compound  symmetry  theory  result
zirconium silver boride ZrAg3B2  P6/mmm, #191  PBE  cell volume (Z = 1) 88.02 Å³; volume per atom 14.67 Å³
cesium silver telluride Cs3AgTe  P4/nmm, #129  r2SCAN  cell volume (10 atoms) 538.0 Å³
Cu3Au-type Ni3Pt  -  TPSS  cell volume 47.48 Å³; number of formula units Z 1; volume per atom 11.87 Å³
Hf2AuNiCu2In2  P-4m2, #115  optPBE-vdW  cell volume 137.3 Å³; number of formula units Z 1
Na2TlPTe4  I-42m, #121  MS2  cell volume (Z = 2) 542.7 Å³
ordered Al0.5Ga0.5P  P-4m2, #115  PET-MAD-S 1.6 (machine-learned potential)  cell volume 81.58 Å³; number of atoms in the cell 4
Ag2BeSiO4  Pc, #7  r2SCAN  cell volume 179.2 Å³; number of formula units Z 2
inverse Heusler Mn2NiSn  -  r²SCAN+rVV10  cell volume (Z = 4) 233.9 Å³
copper bismuth sulfide CuBiS2  I-42d, #122  HSE06  cell volume 395.4 Å³; number of atoms in the cell 16
CoC2N2S2  C2/m  optB88-vdW+U  cell volume 227.2 Å³; number of atoms in the cell 14; volume per atom 16.23 Å³
CoMn  Pm-3m  r2SCAN  cell volume (2 atoms) 23.07 Å³
Ag6GeO4(SO4)  I41/amd, #141  r2SCAN  cell volume (Z = 4) 891.5 Å³